crystal & symmetry & case & experiment & functional & remark & result \\
\hline
Al2Ga2SbAs3 & No. 156 & - & - & HISS & - & calculated band gap 1.05 eV \\
Eu2BN2Br & No. 166 & 600 K & - & r2SCAN & - & median free path ℓ of the phonons that carry heat 8.7 nm; median vg of heat-carrying phonons 1.8 km s⁻¹; median heat-carrier lifetime 4.5 ps \\
ScMnSr2Se5 & No. 36 & - & - & r²SCAN+rVV10 & - & plasma frequency ωp 1.19 eV; root mean square (RMS) electron velocity on the Fermi surface 2.51 ×10⁵ m/s; resistivity–mean free path product (ρλ) 89.7 ×10⁻¹⁶ Ω m²; plasma frequency along the direction where it is lowest 0.43 eV; ħω_p (max) 1.78 eV; ρ0λ along the best axis 39.7 ×10⁻¹⁶ Ω m² \\
Cu3O2 & R-3m & - & - & r2SCAN & metallic, and in good metals electrons carry most of the heat & Pugh's ratio B/G 4.54; longitudinal sound velocity vL 3.51 km s⁻¹; vt 1.45 km s⁻¹; vm 1.64 km s⁻¹; Debye temperature (ΘD) 210 K; minimum lattice thermal conductivity κ_min 0.66 W/m·K \\
C11H19NO6 & No. 2 & - & - & r²SCAN+rVV10 shifted to the HSE06 gap & - & direct-transition absorption onset at α = 1 × 10⁴ cm⁻¹ 6.48 eV; calculated absorption threshold measured from the band-gap energy 0.02 eV; direct-transition absorption onset at α = 10 × 10⁴ cm⁻¹ 7.90 eV; optical absorption coefficient for vertical transitions at a wavelength of 589 nm 0.00 per μm; maximum theoretical PV efficiency for a 0.5-micrometer-thick absorber (direct absorption only) 0.0 % \\
orthorhombic GeF2(011) grown on tetragonal InGaSb2(100) [zincblende (110)] & - & - & - & r²SCAN+rVV10 with HSE06 band edges & - & valence-band offset (GeF2 minus InGaSb2) -2.88 eV; conduction-band offset (GeF2 minus InGaSb2) 2.14 eV \\
TiCr2La2BaO9 & No. 65 & - & - & r²SCAN+U & - & number of 3d electrons per chromium atom in filled states 4.1; occupied Cr 3d band center relative to the valence band maximum -2.38 eV; number of 3d electrons per titanium atom in filled states 1.9; occupied Ti 3d band center relative to the valence band maximum -4.28 eV; number of 2p electrons per oxygen atom in filled states 5.0; occupied O 2p band center relative to the valence band maximum -3.22 eV \\
48.1Al2O3–28.1TiO2–23.7SrO glass (mol%) & - & - & - & r²SCAN+rVV10 & a learned potential made the glass & harmonic heat capacity at 100 K 0.234 J/(g K); harmonic heat capacity at 150 K 0.375 J/(g K); harmonic heat capacity at 200 K 0.493 J/(g K); harmonic heat capacity at 250 K 0.588 J/(g K); harmonic heat capacity at 300 K 0.663 J/(g K); harmonic heat capacity at 400 K 0.764 J/(g K) \\
Ag2SiSe3 & No. 36 & electrons & - & r²SCAN with spin–orbit coupling & - & thermopower S with 1e+18 carriers/cm³ at 600 K -356 uV/K; thermopower S with 1e+19 carriers/cm³ at 600 K -173 uV/K; thermopower S with 1e+20 carriers/cm³ at 600 K -56 uV/K \\
MgBaS2 & No. 62 & - & - & r²SCAN with spin–orbit coupling & - & SOC-induced valence-band spin splitting 0.00 meV; coefficient α of the SOC-induced valence-band spin splitting 0.00 eV Å; spin-orbit-induced spin splitting in the conduction band 0.00 meV; spin-splitting parameter α of the conduction band 0.00 eV Å \\
inverse spinel Mn2NiO4 & No. 74 & neutral O vacancy (V_O) (next to 3 Mn and 1 Ni), supercell size: 28 atoms & - & r2SCAN & - & total spin moment ms of the cell 2 μ_B; largest on-site spin moment 4.289 μ_B \\
monazite CePO4 & - & - & - & HSEsol & - & calculated band gap 4.47 eV \\
NbTaGe & No. 69 & - & - & r2SCAN & - & DOS at EF with SOC 0.56 per eV per atom \\
WAgGa & P4/nmm & - & - & HSE06 & - & formation energy 0.09 eV per atom \\
Ca3K2Si3O10 & No. 15 & - & - & r2SCAN & - & energy separation ΔE to the next valence band 0.00 eV \\
Ir4Ti3Mg & No. 166 & - & - & HSE06 & without LO-TO splitting & top zone-centre optical mode 328 1/cm \\
K2Ba(O2)2 & I4/mmm & - & - & DD-RSH-CAM with spin-orbit coupling & - & calculated band gap 2.88 eV \\
Pm-3m LaCd(100) on P63/m Si3N4(10-10) & - & - & - & r²SCAN+rVV10 & this method failed a lab check: work of separation & interfacial work of separation 3.18 J m⁻² \\
SnAl2CdO6 & No. 146 & neutral Al vacancy (V_Al) (site 1 of 2), supercell size: 40 atoms & - & mBEEF & - & total spin moment ms of the cell 3 μ_B; largest on-site spin moment 0.512 μ_B \\
Al3In3N5P & No. 8 & Ge replacing Al (Ge_Al) (site 2 of 3), 1 of 9 replaced & - & r²SCAN0 & - & calculated widest band gap in the vicinity of the Fermi level 0.559 eV; calculated energy of the lowest unoccupied state relative to the highest occupied state 0.000 eV \\
Mo2Gd5O12 & No. 1 & - & - & r2SCAN & - & Weiss temperature -15 K \\
AuSr2P & No. 11 & - & - & r²SCAN+rVV10 & - & volume 27.4 Å³/atom \\
NiCa2H4 & No. 15 & - & - & r2SCAN & - & electron effective mass at 26° from c* 1.2 m_0; electron effective mass along the b axis 1.8 m_0; me* at 6° from [10−1] 2.3 m_0 \\
Sn2TeBr2 & No. 166 & - & - & r²SCAN+rVV10 & - & energy above the hull (EAH) 53 meV atom⁻¹; cohesive energy per atom 3.04 eV per atom; theoretical density 5.27 g/cm3; formation energy with SOC -0.546 eV per atom \\
NiAuSb2 & No. 164 & - & - & r2SCAN & - & basal-plane ρλ 10.67 10⁻¹⁶ Ω m²; out-of-plane (c-axis) ρλ product 15.95 10⁻¹⁶ Ω m² \\
NiRuGe & Cm & - & - & r2SCAN & - & volume 12.8 Å³/atom \\
PtAg5 & P-62m & - & - & r2SCAN & - & shear modulus μ 35.4 GPa; Young's modulus of elasticity 97.0 GPa; lateral contraction ratio ν 0.37; theoretical density 12 g/cm3; bulk modulus of elasticity 124 GPa; elastic anisotropy (universal index) 0.32 \\
amorphous In46Sn31Si17Ge6 oxide & - & - & - & r²SCAN+rVV10 & a learned potential made the glass & Cahill-Pohl minimum thermal conductivity at 300 K 0.91 W/m·K; Cahill-Pohl minimum thermal conductivity at high temperature 1.0 W/m·K; longitudinal sound velocity 5.01 km s⁻¹; shear wave velocity 2.53 km s⁻¹ \\
rhombohedral Sb2Te3 & R-3m & Mg on Sb's site & - & DD-RSH-CAM & - & (0/-1) thermodynamic transition level above the valence band edge 0.00 eV; (0/-1) thermodynamic transition level below the conduction band edge 0.30 eV \\
TlTaBr3Cl3 & R3m & (11-20) surface & - & the study of adsorption in HSE06 (starting from r²SCAN+rVV10's structures) & - & CO adsorption energy (HSE06) -0.07 eV \\
Pd2Si & P4/nmm & (100) surface, ending in half a plane of Pd2Si over Pd2Si & Pd2Si (P-62m): work function 5.1 eV & r2SCAN & - & vacuum work function 4.60 eV \\
Cs2HgAlBr5 & I4mm & - & - & r²SCAN+rVV10 shifted to the HSE06 gap & - & direct-transition absorption onset at α = 1 × 10⁴ cm⁻¹ 4.01 eV; calculated absorption threshold measured from the band-gap energy 0.08 eV; direct-transition absorption onset at α = 10 × 10⁴ cm⁻¹ 4.17 eV; optical absorption coefficient for vertical transitions at a wavelength of 589 nm 0.00 per μm; maximum theoretical PV efficiency for a 0.5-micrometer-thick absorber (direct absorption only) 0.0 % \\